| compound | symmetry | method | remark | result |
|---|---|---|---|---|
| Cu<sub>3</sub>AsTe<sub>4</sub> | No. 8 | r²SCAN+rVV10 | - | cell volume 416.8 Å³; number of atoms in the cell 16 |
| NbAs (niobium monoarsenide) | No. 187 | r²SCAN+rVV10 | - | cell volume 34.90 Å³; number of atoms in the cell 2 |
| GaAuNI | No. 160 | DFT-LDA | doubtful: it relaxed to a cell whose proportions differ from the given one's by over 8% | cell volume (hexagonal axes, 12 atoms) 229.9 Å³; volume per atom 19.16 Å³ |
| Hf3Zr5N8 | P-6m2 | PET-OMAD-S (machine-learned potential) | - | cell volume 185.3 Å³; number of formula units Z 1; volume per atom 11.58 Å³ |
| TaOsIr intermetallic | No. 65 | r2SCAN meta-GGA | - | cell volume (Z = 4) 182.8 Å³ |
| Cs<sub>2</sub>NbF<sub>4</sub> (cesium niobium fluoride) | No. 139 | HSE12 | doubtful: this method may have relaxed the cell to another structure than the given one | cell volume 287.7 Å³; number of atoms in the cell 14; volume per atom 20.55 Å³ |
| WTiO<sub>4</sub> (tungsten titanium oxide) | No. 65 | PET-OMat-S (machine-learned potential) | doubtful: it relaxed to a cell whose proportions differ from the given one's by over 8% | cell volume 138.4 Å³; number of atoms in the cell 12 |
| LaYCl6 | P-6 | DFT (PBEsol) | - | cell volume (Z = 1) 194.8 Å³; volume per atom 24.35 Å³ |